{"formula": "Ti4AgSi4", "sg": "C2/m", "xc": "r2SCAN meta-GGA", "field gradient Vzz (Ag) [×10²¹ V/m²]": -2.32, "field gradient's asymmetry (Ag)": 0.12}
{"formula": "CaSO4", "sg": "Pmn2_1", "xc": "r2SCAN meta-GGA", "electrons per atom (filled shells, S 3p)": 1.2, "band centre from the valence band top (filled shells, S 3p) [eV]": -6.08, "electrons per atom (filled shells, O 2p)": 5.0, "band centre from the valence band top (filled shells, O 2p) [eV]": -2.78}
{"formula": "Bi2Mo3O12", "sg": "Pba2", "xc": "r2SCAN meta-GGA", "density [g/cm³]": 4.99, "energy above competing phases [meV/atom]": 11, "cohesive energy [eV/atom]": 5.17, "observed": "Bi2Mo3O12 (α, P21/c): density = 6.197 g/cm³ (X-ray density)"}
{"formula": "Rb3BiSb2O6", "sg": "P-3m1", "xc": "r2SCAN shifted to the HSE06 gap with spin–orbit coupling", "refractive index at long wavelengths": 2.10, "electronic permittivity": 4.41, "refractive index at 589 nm": 2.31, "birefringence at long wavelengths": 0.118, "birefringence at 589 nm": 0.222, "onset of direct absorption at 1 per μm [eV]": 1.87}
{"formula": "orthorhombic Ag2BaSnSe4(001) deposited on monoclinic BiVO4(010)", "xc": "r2SCAN+rVV10", "work of separation [J/m²]": 0.528, "shortest distance across [Å]": 2.51, "interface dipole [eV]": -0.489}
{"formula": "V6CoGa", "sg": "Pm-3", "xc": "r2SCAN meta-GGA", "unscreened plasma energy of free electrons [eV]": 3.12, "lowest plasmon [eV]": 20.16, "plasmonic quality −ε1/ε2 at 633 nm": 0.32, "sunlight absorbed by an opaque piece [%]": 32, "daylight through a 10 nm film [%]": 14, "mean interband ε2 from 800 to 2500 nm": 65}
{"formula": "Ba2HfSe4", "sg": "I4/mmm", "xc": "DFT (PBEsol)", "formation energy [eV per atom]": -1.76}
{"formula": "amorphous Fe46B31Co13Hf10", "xc": "r2SCAN meta-GGA", "remark": "a learned potential made the glass", "harmonic heat capacity (100 K) [J/(g K)]": 0.187, "harmonic heat capacity (150 K) [J/(g K)]": 0.266, "harmonic heat capacity (200 K) [J/(g K)]": 0.318, "harmonic heat capacity (250 K) [J/(g K)]": 0.354, "harmonic heat capacity (300 K) [J/(g K)]": 0.378, "harmonic heat capacity (400 K) [J/(g K)]": 0.407}
{"formula": "LaTi(PO4)2", "sg": "C2", "xc": "r2SCAN+U shifted to the HSE06 gap", "onset of direct absorption at 1 per μm [eV]": 4.06, "theoretical onset above band gap [eV]": 0.66, "onset of direct absorption at 10 per μm [eV]": 6.22, "direct absorption at 589 nm [per μm]": 0.00, "efficiency of an ideal solar cell 0.5 μm thick by direct absorption [%]": 0.3}
{"formula": "YCo3Al2", "sg": "P6/mmm", "xc": "r2SCAN meta-GGA", "largest spin moment within a sphere [μB]": 1.24}
{"formula": "Co6RhPd", "sg": "Fm-3m", "case": "double counting: fixed, bands: r2scan, kelvin: 600", "xc": "r2SCAN+DMFT at 600 K with a fixed double counting, paramagnetic", "paramagnet's gap by DMFT [eV]": 0.0, "paramagnet's largest lasting local moment along one axis by DMFT [μB]": 0.79, "largest instantaneous local moment along one axis by DMFT [μB]": 1.63}
{"formula": "Hf4RuCu", "sg": "P4/mmm", "xc": "r2SCAN meta-GGA", "absorption of a small sphere in water (400 to 700 nm) [μm²/μm³]": 13, "absorption of a small sphere in water (700 to 1350 nm) [μm²/μm³]": 5.2}